Computed values

| Crystal | Symmetry | Case | lab value | Functional | Result |
|---|---|---|---|---|---|
| KAl<sub>5</sub>S<sub>8</sub> | C2/m, monoclinic | - | - | hybrid DFT (HSE06) | calculated band gap 3.22 eV |
| cobalt phosphoselenide | Pbca, orthorhombic | P vacancy (V<sub>P</sub>) | - | r2SCAN with HSE06 band edges | unpaired electrons (charge +1) 0.00; unpaired electrons (charge 0) 1; unpaired electrons (charge -1) 2 |
| P-4m2 InGaP2(001) [zincblende (100)] on F-43m GaAs(100), fit 2 | - | - | - | r2SCAN+rVV10 | work of separation 2.38 J/m²; shortest distance across 2.37 Å; interface dipole -0.378 eV |
| Pd<sub>2</sub>InF<sub>8</sub> | C2/m, monoclinic | - | - | r2SCAN+rVV10 | formation energy -1.88 eV/atom |
| RbTlSe<sub>3</sub> | Cmc2<sub>1</sub>, orthorhombic | - | - | r2SCAN+rVV10 | electrons per atom (filled shells, Rb 4p) 6.0; band centre from the valence band top (filled shells, Rb 4p) -10.99 eV; electrons per atom (filled shells, Tl 6s) 1.9; band centre from the valence band top (filled shells, Tl 6s) -4.60 eV; electrons per atom (filled shells, Tl 6p) 1.0; electrons per atom (filled shells, Se 4p) 4.4 |
| YPd<sub>3</sub>Ga<sub>2</sub> | P6/mmm, hexagonal | - | - | DFT (r2SCAN) | field gradient Vzz (Y) 0.39 ×10²¹ V/m²; field gradient's asymmetry (Y) 0.00; field gradient Vzz (Pd) -4.24 ×10²¹ V/m²; field gradient's asymmetry (Pd) 0.90; quadrupole coupling size (Pd) 67.7 MHz; highest NQR line (Pd) 18.2 MHz |
| PbSb2O6-type calcium metaantimonate | P-31m, trigonal | - | band gap 3.6 eV (layered structure) | hybrid DFT (HSE06) | calculated band gap 4.82 eV |
| HfFe<sub>4</sub>Al<sub>8</sub> | I4/mmm, tetragonal | - | - | DFT (r2SCAN) | resistivity times mean free path along worst axis 26.4 ×10⁻¹⁶ Ω m²; spin polarisation of current 29 % |